Simulation summary

FeCaBaN₂ (space group C2/m); DFT-r2SCAN; distance to the convex hull: 35 meV/atom; E_coh: 4.43 eV per atom; ρ_calc: 4.41 g cm⁻³
ScLi₂Cs₃Br₈ (space group P-3m1); r2SCAN+rVV10; distance to the convex hull: 75 meV/atom; E_coh: 3.46 eV per atom; ρ_calc: 3.74 g cm⁻³
Rb2ZrAs2 (space group Ibam); r2SCAN+rVV10; distance to the convex hull: 8 meV/atom; E_coh: 3.60 eV per atom; ρ_calc: 3.77 g cm⁻³
GdFrTe₄ (space group P4/nbm); r2SCAN+rVV10; distance to the convex hull: 0.0 meV/atom; ρ_calc: 6.50 g cm⁻³; ΔH_f (incl. SOC): -1.098 eV per atom
PtScLiGe (space group F-43m); DFT-r2SCAN; distance to the convex hull: 0.0 meV/atom; E_coh: 4.75 eV per atom; ρ_calc: 8.67 g cm⁻³; ΔH_f (incl. SOC): -0.950 eV per atom
ZnMg₆CuO₈ (space group P4/mmm); r2SCAN+U; distance to the convex hull: 39 meV/atom; ρ_calc: 4.46 g cm⁻³
MnRb₃Cl₇ (space group P4/mbm); r2SCAN+U+rVV10; distance to the convex hull: 44 meV/atom; ρ_calc: 3.00 g cm⁻³
CuAgF₃ (space group P2₁/c); DFT-r2SCAN; distance to the convex hull: 1 meV/atom; E_coh: 3.45 eV per atom; ρ_calc: 5.99 g cm⁻³
Na₅LiMn₂C₂O₁₄P₂ (space group Pm); r2SCAN+U; distance to the convex hull: 12 meV/atom; ρ_calc: 2.95 g cm⁻³
potassium copper phosphate (space group Pbca); DFT-r2SCAN; distance to the convex hull: 0.0 meV/atom; E_coh: 4.80 eV per atom; ρ_calc: 3.20 g cm⁻³
Sr2NbVO6 (space group I4/m); r2SCAN+U; distance to the convex hull: 0.0 meV/atom; ρ_calc: 5.54 g cm⁻³
NaNpO₆As (space group P-1); r2SCAN+U; distance to the convex hull: 0.0 meV/atom; ρ_calc: 5.05 g cm⁻³
RhAuS₂ (space group C2/c); DFT-r2SCAN; distance to the convex hull: 70 meV/atom; E_coh: 4.13 eV per atom; ρ_calc: 8.18 g cm⁻³; ΔH_f (incl. SOC): -0.427 eV per atom
RhCsH₄ (space group C2/c); DFT-r2SCAN; distance to the convex hull: 47 meV/atom; E_coh: 2.81 eV per atom; ρ_calc: 3.95 g cm⁻³
GaBa₂SbO (space group P2₁/m); r2SCAN+rVV10; distance to the convex hull: 60 meV/atom; E_coh: 4.27 eV per atom; ρ_calc: 5.36 g cm⁻³; ΔH_f (incl. SOC): -1.647 eV per atom
Cs2Ag2BaI6 (space group C2/m); r2SCAN+rVV10; distance to the convex hull: 88 meV/atom; E_coh: 2.96 eV per atom; ρ_calc: 4.39 g cm⁻³; ΔH_f (incl. SOC): -1.234 eV per atom
RuMg₂H₄ (space group Cmcm); DFT-r2SCAN; distance to the convex hull: 0.0 meV/atom; E_coh: 3.12 eV per atom; ρ_calc: 3.66 g cm⁻³
C₁₆H₁₆N₂ (space group Cc); r2SCAN+rVV10; distance to the convex hull: 178 meV/atom; E_coh: 5.01 eV per atom; ρ_calc: 1.30 g cm⁻³
V₃CrMg₂O₁₁ (space group P-1); r2SCAN+U; distance to the convex hull: 3 meV/atom; ρ_calc: 3.48 g cm⁻³
CdBe₂BaH₈ (space group P-3m1); DFT-r2SCAN; distance to the convex hull: 84 meV/atom; E_coh: 2.65 eV per atom; ρ_calc: 3.04 g cm⁻³
C₇H₁₃Cl₂N₃O₂ (space group P2₁); r2SCAN+rVV10; distance to the convex hull: 182 meV/atom; E_coh: 4.37 eV per atom; ρ_calc: 1.54 g cm⁻³
NbTiCa₂O₆ (space group P2₁/m); r2SCAN+U; distance to the convex hull: 12 meV/atom; ρ_calc: 4.43 g cm⁻³
C₁₁H₁₂O₆ (space group P-1); r2SCAN+rVV10; distance to the convex hull: 210 meV/atom; E_coh: 4.93 eV per atom; ρ_calc: 1.58 g cm⁻³
Cd₂Rb₂TeO₆ (space group C2/m); DFT-r2SCAN; distance to the convex hull: 0.0 meV/atom; E_coh: 3.54 eV per atom; ρ_calc: 5.59 g cm⁻³; ΔH_f (incl. SOC): -1.450 eV per atom
CrTi₃Sn₂P₆O₂₄ (space group R3); r2SCAN+U; distance to the convex hull: 7 meV/atom; ρ_calc: 3.54 g cm⁻³; ΔH_f (incl. SOC): -2.600 eV per atom
C₉H₁₂Cl₂CuN₄ (space group P-1); r2SCAN+rVV10; distance to the convex hull: 232 meV/atom; E_coh: 4.55 eV per atom; ρ_calc: 1.82 g cm⁻³
Tl2TcBrCl6 (space group P1); r2SCAN+rVV10; distance to the convex hull: 118 meV/atom; E_coh: 3.07 eV per atom; ρ_calc: 4.41 g cm⁻³; ΔH_f (incl. SOC): -0.962 eV per atom
PuRbSeS (space group R3m); r2SCAN+rVV10; distance to the convex hull: 31 meV/atom; E_coh: 4.43 eV per atom; ρ_calc: 6.05 g cm⁻³; ΔH_f (incl. SOC): -1.837 eV per atom
NpCaS₃ (space group Pnma); DFT-r2SCAN; distance to the convex hull: 42 meV/atom; E_coh: 5.14 eV per atom; ρ_calc: 5.43 g cm⁻³; ΔH_f (incl. SOC): -2.069 eV per atom
In₃PO₄ (space group P6₃); DFT-r2SCAN; distance to the convex hull: 51 meV/atom; E_coh: 4.39 eV per atom; ρ_calc: 5.03 g cm⁻³
PdNa₆F₁₂ (space group P-1); DFT-r2SCAN; distance to the convex hull: 30 meV/atom; E_coh: 3.40 eV per atom; ρ_calc: 3.08 g cm⁻³
C₁₀H₁₅Cl₂N₃Zn (space group P-1); r2SCAN+rVV10; distance to the convex hull: 172 meV/atom; E_coh: 4.43 eV per atom; ρ_calc: 1.71 g cm⁻³